DFT results

Q: What does r2SCAN+D3(BJ) give for CsKNaLiTe2 (Pmm2)?
A: The unit cell volume is 210.0 Å³, the number of formula units Z is 1 and the volume per atom is 35.01 Å³.

Q: What does SevenNet-l3i5 (machine-learned potential) give for Na4GaCl5 (C2/m)?
A: The unit cell volume is 484.8 Å³ and the number of atoms in the cell is 20.

Q: What does optB88-vdW give for WMoS3Se (P3m1)?
A: The unit cell volume (6 atoms) is 114.1 Å³.

Task: estimate the PBEsol result for HgCdS2 (Cm).
Answer: unit cell volume 402.5 Å³ and number of formula units Z 4

Q: What does PBEsol give for CrScF5 (Immm)?
A: The unit cell volume is 199.5 Å³ and the number of formula units Z is 2.

Task: estimate the PET-OMat-S (machine-learned potential) result for LaCrS3 (Pnma).
Answer: unit cell volume 396.0 Å³ and number of formula units Z 4

Q: What does r2SCAN give for LuSi (Pnma)?
A: The unit cell volume (8 atoms) is 158.6 Å³ and the volume per atom is 19.82 Å³.

Task: estimate the optB88-vdW result for Ta2WMoC4 (Amm2).
Answer: unit cell volume (16 atoms) 177.4 Å³

Q: What does PBE give for Ni21C6Sb2 (Fm-3m)?
A: The unit cell volume (Z = 4) is 1154 Å³.

Task: estimate the r2SCAN result for Cu16Fe8SnSi7Se32 (C2).
Answer: unit cell volume 2725 Å³ and number of formula units Z 2

Task: estimate the r2SCAN result for Rb3PoF (Pm-3m).
Answer: unit cell volume 174.7 Å³ and number of formula units Z 1

Q: What does r2SCAN give for Na4SnS4 (P-421c)?
A: The unit cell volume is 426.4 Å³ and the number of formula units Z is 2.